Hf2MoGe2 [P4/mbm] / r²SCAN / total magnetic moment per formula unit 0.00 μB
GdCuMnGe2 [I-4m2] / PBEsol+SOC (remark: another spin order may be lower) / total magnetic moment per formula unit 10.11 μB
Y2ZnS4 [Pnma] / r²SCAN / magnetic moment 0.00 μB per formula unit
BaLaScZrO6 [Pc] / r²SCAN / magnetic moment per formula unit 0.00 μB
NiZn3Mn8O16 [P-4m2] / PBE+U (remark: another spin order may be lower) / magnetic moment per formula unit 1.99 μB
La3Se4 [I-43d] / optB86b-vdW / net moment 0.00 μB per formula unit
Sr2Cr3As2O2 [I-4m2] / GGA-PBEsol (remark: another spin order may be lower) / magnetic moment per formula unit 3.25 μB
PbBiTh4N4 [Cmmm] / r²SCAN+rVV10 / total magnetic moment 0.00 μB per formula unit
Cs2PtF6 [P-3m1] / PBE0 / net moment per formula unit 0.00 μB
CdCrF6 [R-3] / LDA / total magnetic moment 2.0 μB/formula unit
InTiAl2Sb4 [I-4] / LDA (remark: another spin order may be lower) / magnetic moment per formula unit 0.99 μB
Cs2S6O19 [P-1] / r²SCAN+rVV10 / magnetic moment 0.00 μB per formula unit